First-principles data

| compound | symmetry | method | n(0) | optical permittivity ε_opt | refractive index at 589 nm | birefringence in the long-wavelength limit | birefringence at 589 nm | Abbe value |
|---|---|---|---|---|---|---|---|---|
| CH2N6O2 | P-1 | r²SCAN+rVV10 shifted to the HSE06 gap | 1.80 | 3.23 | 1.85 | 0.403 | 0.440 | 22 |